- cubic Al2Tc2HfSc3 in Pn-3m: r²SCAN D_calc 6.52 g/cc, energy relative to competing phases 55 meV atom⁻¹, cohesive energy 5.20 eV/atom, electronic density of states at the Fermi level N(E_F) 0.46 per eV per atom